Within DFT-r2SCAN, CsIn2SbAs (space group I4mm) is found to have a unit cell volume (Z = 2) of 355.2 Å³ and a volume per atom of 35.52 Å³. Within DFT-r2SCAN, Pd2PtAl2 (space group Cmc2_1) is found to have a unit-cell volume (Z = 4) of 294.0 Å³. ScHf6N8 (space group Fm-3m) was studied in revTPSS, where its unit cell volume equals 720.6 Å³ and its number of atoms in the cell equals 60. KTlO2 (space group P-3m1) was studied in PBEsol+D3, where its cell volume V equals 62.62 Å³ and its number of formula units Z equals 1. Zn2Si2AsP2Sb (space group P1) was studied in PET-MAD-S 1.6 (machine-learned potential), where its conventional cell volume equals 171.8 Å³ and its number of atoms in the cell equals 8. Within DFT-HSE06, Ta2Nb3Ti2 (space group R-3m) is found to have a cell volume V (hexagonal axes) of 370.7 Å³ and a number of formula units Z of 3. bismuthinite (Bi2S3) (space group Pnma) was studied in DFT-r2SCAN, where its cell volume equals 521.0 Å³, its number of formula units Z equals 4 and its volume per atom equals 26.05 Å³. Within PET-OMAD-S (machine-learned potential), WVPd4 (space group P4/mmm) is found to have a unit cell volume (6 atoms) of 86.34 Å³ and a volume per atom of 14.39 Å³. Within r²SCAN+rVV10, C4H8N2O3 (space group P2_1) is found to have a volume of the conventional unit cell (Z = 2) of 263.8 Å³. Within WC, CoO (space group P4_2/mmc) is found to have a cell volume (4 atoms) of 36.90 Å³. LiTl2LaBr6 (space group P2_1/c) was studied in r²SCAN+rVV10, where its cell volume V (20 atoms) equals 639.6 Å³. CuFeAlO4 (space group P4122) was studied in r²SCAN+U, where its volume of the conventional unit cell (28 atoms) equals 278.9 Å³. SrCu2SiSe4 (space group I-42m) was studied in DFT-HSE06, where its conventional cell volume (16 atoms) equals 371.6 Å³. Within GFN1-xTB (tight binding), Pb6SSe3Te2 (space group Pm) is found to have a volume of the conventional unit cell (12 atoms) of 323.8 Å³. Within EAM (force field), tetrataenite (FeNi) is found to have a cell volume (2 atoms) of 22.67 Å³. Within DFT-PBEsol, TiNbO4 (space group Cmmm) is found to have a conventional cell volume (Z = 2) of 132.2 Å³.